According to r2SCAN, orthorhombic AgBiTe2 (silver bismuth telluride) [Pnma] has a band gap E_g neglecting spin-orbit coupling (r2SCAN) of 0.85 eV. Measurements on AgBiTe2 (rocksalt (B1), Fm-3m) find a band gap of 0.3 eV.
At the r2SCAN level, tetragonal As5Co5V4 [I-4] shows a band gap E_g neglecting spin-orbit coupling (r2SCAN) of 0.90 eV.
At the r2SCAN level, NaZn2GaO4 [I-42m] shows a band gap E_g neglecting spin-orbit coupling (r2SCAN) of 2.12 eV.
At the r2SCAN level, beta-zirconium oxide phosphate shows a band gap E_g neglecting spin-orbit coupling (r2SCAN) of 4.88 eV.
According to r2SCAN, Zr(IO3)4 [P4/n] has a band gap E_g neglecting spin-orbit coupling (r2SCAN) of 3.76 eV.
At the r2SCAN level, orthorhombic Fr2GaNaP2 [Ibam] shows a band gap E_g neglecting spin-orbit coupling (r2SCAN) of 1.59 eV.
At the r2SCAN level, triclinic C10H24CdCl2N4S2 [P-1] shows a band gap E_g neglecting spin-orbit coupling (r2SCAN) of 4.25 eV.
According to r2SCAN, orthorhombic InTe3Y [Ama2] has a band gap E_g neglecting spin-orbit coupling (r2SCAN) of 1.09 eV.
At the r2SCAN level, C4H2KN5O6 [P21/c] shows a band gap E_g neglecting spin-orbit coupling (r2SCAN) of 2.05 eV.
At the r2SCAN level, triclinic C26H26Br2N4O2 [P-1] shows a band gap E_g neglecting spin-orbit coupling (r2SCAN) of 1.29 eV.
According to r2SCAN, monoclinic RbSe5Tl [Cm] has a band gap E_g neglecting spin-orbit coupling (r2SCAN) of 0.81 eV.
According to r2SCAN, monoclinic O9Se3Zr [Cc] has a band gap E_g neglecting spin-orbit coupling (r2SCAN) of 3.82 eV.